Calculated properties

| Formula | Symmetry | Case | Functional | Remark | Result |
|---|---|---|---|---|---|
| Ba₂TiPbO₆ | P4/mmm | - | PBEsol | - | formation energy -2.46 eV/atom |
| DyCuGe | P63mc | - | r2SCAN | - | mass density 8.84 g cm⁻³; decomposition energy ΔEd (compound minus competing phases) -59 meV/atom; D(EF) 0.15 per eV per atom |
| Ag2SiP2 | I-42d | electrons | r2SCAN+SOC | The undoped crystal's own electrons and holes change the coefficient by 10 μV/K or more up to 10¹⁸ per cm³ at 600 K and up to 10¹⁹ at 900 K, and the second set's often at heavier doping and lower temperature too. Those values hang on the gap, and on giving electrons and holes the same relaxation time. r2SCAN usually makes a gap too narrow. HSE06 gives these bands a gap of 0.62 eV | Seebeck coefficient at 300 K and a carrier concentration of 1e+18 cm⁻³ -353 μV/K; Seebeck coefficient at 300 K and a carrier concentration of 1e+19 cm⁻³ -164 μV/K; Seebeck coefficient at 300 K and a carrier concentration of 1e+20 cm⁻³ -38 μV/K |
| BaPtF | R-3m | - | HSE06+SOC | - | undoped a-axis Seebeck coefficient at 600 K -60 μV/K; undoped a-axis Seebeck coefficient at 900 K -35 μV/K; Sc (undoped, 600 K) -659 μV/K; Sc (undoped, 900 K) -454 μV/K |
| LaScNi2Al4 | Amm2 | - | r2SCAN | - | calculated band gap Eg 0.00 eV |
| RbCeGaSe₄ | P2₁/m | - | r2SCAN+rVV10 | - | ΔE_hull 74 meV/atom; crystal binding energy relative to isolated atoms 4.12 eV/atom; mass density 5.04 g cm⁻³ |
| BaSrMgAsP | Cmc2₁ | (100) surface, BaSrMgAsP-terminated, with BaSrMgAsP beneath | r2SCAN+rVV10 | - | E_surf 1.04 J m⁻² |
| Pd₂Pt₄Cu | C2/m | - | r2SCAN | - | Pd 4d partial density of states at the Fermi level per eV per Pd atom 1.28; Pt 5d partial density of states at the Fermi level per eV per Pt atom 1.34; Cu 3d partial density of states at the Fermi level per eV per Cu atom 0.37 |